Simulation summary

| formula | space group | method | remark | LO phonon at Γ [cm⁻¹] |
|---|---|---|---|---|
| ZnCo2O4 | Fd-3m | HSE06+D3 | the highest of several | 764 |